DFT results

1. Ti2Zr2O (No. 123), +1.6% (110) biaxial strain: PBEsol N(E) within ~0.2 eV of EF 1.071 states/eV per atom, E_strained − E_unstrained 5.937 meV atom⁻¹, mean in-plane normal stress in the tension-positive convention 3.883 GPa
2. Ta2NbW2V4 (No. 12), using the Ta2NbW2Mo4 cell parameters: PBEsol N(E) within ~0.2 eV of EF 1.356 states/eV per atom
3. VPt (No. 123), (100) biaxial strain, ε∥ = +4.5%, ε⊥ = 0: PBEsol N(E) within ~0.2 eV of EF 0.827 states/eV per atom, mean magnitude of the group velocity on the Fermi surface 4.057 10⁵ m/s, E_strained − E_unstrained 102.5 meV atom⁻¹, mean in-plane normal stress in the tension-positive convention 23.83 GPa
4. Re2N (No. 194): TM N(E) within ~0.2 eV of EF 0.377 states/eV per atom
5. TiSn2S2Te2Se2 (C2/m): rev-vdW-DF2 (remark: doubtful) N(E) within ~0.2 eV of EF 0.335 states/eV per atom
6. TaRu2Ge, (100) slab, ca. 8 Å thick, in the ordered crystal's own setting, outermost Ru sites occupied by Fe: r²SCAN N(E) within ~0.2 eV of EF 0.610 states/eV per atom, DOS spin polarization near EF -10.40 %, largest local magnetic moment (spin contribution) 2.550 Bohr magnetons
7. Ta3NbW2Cu2 (No. 25): r2SCAN+rVV10 N(E) within ~0.2 eV of EF 0.837 states/eV per atom
8. YRhAu2 (I4/mmm), (100) surface, 8.0 Å film: mTASK N(E) within ~0.2 eV of EF 0.475 states/eV per atom
9. Pt2AgGa2 (No. 164), using the Pt2ZnGa2 cell parameters: WC N(E) within ~0.2 eV of EF 0.320 states/eV per atom
10. Mg3TiRh4 (No. 166): LDA N(E) within ~0.2 eV of EF 0.415 states/eV per atom
11. Ta4Mo3 (C2/m), (100) surface, 10.1 Å film: HSE06 N(E) within ~0.2 eV of EF 0.504 states/eV per atom
12. YCuSi (No. 129), at 1.5 GPa: AM05 N(E) within ~0.2 eV of EF 0.395 states/eV per atom